Simulation summary

LaAmI4 (C2/c) by r2SCAN+rVV10 shifted to the HSE06 gap → calculated energy difference ΔE (absorption onset minus band gap) 0.02 eV, direct-transition absorption onset at α = 10 × 10⁴ cm⁻¹ 0.69 eV, direct-transition absorption coefficient α(589 nm) 17 per μm, ideal solar cell efficiency η (thickness L = 0.5 μm, direct absorption) 16.9 %
Pr2O2Te (I4/mmm) by r2SCAN shifted to the HSE06 gap (remark: 4f levels left out) → calculated energy difference ΔE (absorption onset minus band gap) 0.60 eV, direct-transition absorption onset at α = 10 × 10⁴ cm⁻¹ 3.16 eV, direct-transition absorption coefficient α(589 nm) 0.00 per μm, ideal solar cell efficiency η (thickness L = 0.5 μm, direct absorption) 3.9 %
RhSc3Na3O8 (R-3m) by r2SCAN shifted to the HSE06 gap → calculated energy difference ΔE (absorption onset minus band gap) 0.15 eV, direct-transition absorption onset at α = 10 × 10⁴ cm⁻¹ 3.66 eV, direct-transition absorption coefficient α(589 nm) 4.3 per μm, ideal solar cell efficiency η (thickness L = 0.5 μm, direct absorption) 16.0 %
Ba3OSeS (P2_1/m) by r2SCAN+rVV10 shifted to the HSE06 gap → calculated energy difference ΔE (absorption onset minus band gap) 0.28 eV, direct-transition absorption onset at α = 10 × 10⁴ cm⁻¹ 3.49 eV, direct-transition absorption coefficient α(589 nm) 0.00 per μm, ideal solar cell efficiency η (thickness L = 0.5 μm, direct absorption) 6.0 %